First-principles data

Compound & Space group & Functional & Result \\
\hline
Ni8Ir2Ge & C2/m & r²SCAN & energy above hull 40 meV/atom; cohesive energy 5.09 eV/atom; states at Fermi level 1.09 per eV per atom; unenhanced Sommerfeld coefficient 28.4 mJ/(mol K²); density 12.19 g/cm³; formation energy with spin-orbit coupling -0.063 eV/atom \\
LiNiZnGa & F-43m & r²SCAN & energy above hull 3 meV/atom; cohesive energy 2.97 eV/atom; states at Fermi level 0.32 per eV per atom; unenhanced Sommerfeld coefficient 3.04 mJ/(mol K²); density 6.78 g/cm³ \\
Cs₂YMn₃Cl₁₂ & #166 & r²SCAN+U+rVV10 & energy above hull 70 meV/atom; states at Fermi level 0.04 per eV per atom; unenhanced Sommerfeld coefficient 1.6 mJ/(mol K²); density 2.85 g/cm³ \\
HfZr₃C₂ & #164 & r²SCAN & energy above hull 53 meV/atom; cohesive energy 7.14 eV/atom; states at Fermi level 0.55 per eV per atom; unenhanced Sommerfeld coefficient 7.80 mJ/(mol K²); density 7.69 g/cm³; formation energy with spin-orbit coupling -0.700 eV/atom \\
Cu₂AuInS₄ & #121 & r²SCAN & energy above hull 94 meV/atom; cohesive energy 3.52 eV/atom; states at Fermi level 0.71 per eV per atom; unenhanced Sommerfeld coefficient 13.36 mJ/(mol K²); density 5.78 g/cm³; formation energy with spin-orbit coupling -0.342 eV/atom \\
CaMn₃P₂ & #12 & r²SCAN & energy above hull 134 meV/atom; cohesive energy 3.78 eV/atom; states at Fermi level 0.28 per eV per atom; unenhanced Sommerfeld coefficient 4.02 mJ/(mol K²); density 4.19 g/cm³ \\
ScHfIrCu & #216 & r²SCAN & energy above hull 19 meV/atom; cohesive energy 6.03 eV/atom; states at Fermi level 0.64 per eV per atom; unenhanced Sommerfeld coefficient 6.04 mJ/(mol K²); density 11.74 g/cm³; formation energy with spin-orbit coupling -0.686 eV/atom \\
CaAg₃Ga₂ & #191 & r²SCAN & energy above hull 73 meV/atom; cohesive energy 2.96 eV/atom; states at Fermi level 0.38 per eV per atom; unenhanced Sommerfeld coefficient 5.34 mJ/(mol K²); density 7.02 g/cm³ \\
Ba₂IrO₃ & #71 & r²SCAN & energy above hull 63 meV/atom; cohesive energy 5.41 eV/atom; states at Fermi level 0.27 per eV per atom; unenhanced Sommerfeld coefficient 3.78 mJ/(mol K²); density 8.17 g/cm³; formation energy with spin-orbit coupling -2.121 eV/atom \\
Sr₂Rh₄CuSb₃ & #115 & r²SCAN & energy above hull 0.0 meV/atom; cohesive energy 4.36 eV/atom; states at Fermi level 0.62 per eV per atom; unenhanced Sommerfeld coefficient 14.5 mJ/(mol K²); density 8.07 g/cm³; formation energy with spin-orbit coupling -0.667 eV/atom \\
Ca₅Ga₂Al & #140 & r²SCAN & energy above hull 14 meV/atom; cohesive energy 2.83 eV/atom; states at Fermi level 0.54 per eV per atom; unenhanced Sommerfeld coefficient 10.24 mJ/(mol K²); density 2.55 g/cm³ \\
Y₂HfN₃ & #139 & r²SCAN & energy above hull 54 meV/atom; cohesive energy 6.75 eV/atom; states at Fermi level 0.18 per eV per atom; unenhanced Sommerfeld coefficient 2.52 mJ/(mol K²); density 8.18 g/cm³; formation energy with spin-orbit coupling -1.923 eV/atom \\
HfIr₂Al₃ & #26 & r²SCAN & energy above hull 109 meV/atom; cohesive energy 6.10 eV/atom; states at Fermi level 0.32 per eV per atom; unenhanced Sommerfeld coefficient 4.56 mJ/(mol K²); density 11.37 g/cm³; formation energy with spin-orbit coupling -0.863 eV/atom \\
La2Mg12Pt7 & P-6 & r²SCAN & energy above hull 5 meV/atom; cohesive energy 4.06 eV/atom; states at Fermi level 0.39 per eV per atom; unenhanced Sommerfeld coefficient 19.3 mJ/(mol K²); density 7.73 g/cm³; formation energy with spin-orbit coupling -0.783 eV/atom \\
Ba₃Sc₂NbO₉ & #164 & r²SCAN & energy above hull 32 meV/atom; cohesive energy 6.38 eV/atom; states at Fermi level 0.29 per eV per atom; unenhanced Sommerfeld coefficient 10.3 mJ/(mol K²); density 5.76 g/cm³ \\
HfPd₅Zn₄ & #123 & r²SCAN & energy above hull 39 meV/atom; cohesive energy 3.87 eV/atom; states at Fermi level 0.41 per eV per atom; unenhanced Sommerfeld coefficient 9.6 mJ/(mol K²); density 10.98 g/cm³; formation energy with spin-orbit coupling -0.596 eV/atom \\